{"formula": "CaMgSe2", "sg": "P4/mmm", "xc": "DFT (PBEsol)", "atomic volume [A^3/atom]": 23}
{"formula": "TiNbAu", "sg": "P4/nmm", "xc": "SevenNet-l3i5 (machine-learned potential)", "formation enthalpy [eV atom⁻¹]": -0.3}
{"formula": "K2Li2PaTe4", "sg": "C2/m", "xc": "r²SCAN+rVV10", "energy above the hull (EAH) [meV/atom]": 0.0, "crystal binding energy relative to isolated atoms [eV atom⁻¹]": 3.69, "ρ [g/cm^3]": 4.79, "DFT+SOC formation energy [eV atom⁻¹]": -1.240}
{"formula": "Sr6AlIr2O12", "sg": "C2/m", "case": "temp. 300 K", "xc": "DFT (r2SCAN)", "phonon thermal conductivity [W/m·K]": 3.6, "isotopically pure lattice thermal conductivity [W/m·K]": 3.6, "lattice thermal conductivity at a crystallite size of 100 nm [W/m·K]": 2.6, "thermal diffusivity of the lattice [mm²/s]": 1.4, "volumetric specific heat at constant volume [MJ/(m³ K)]": 2.54, "anharmonic linewidth/frequency (heat-capacity-weighted, %)": 2.9}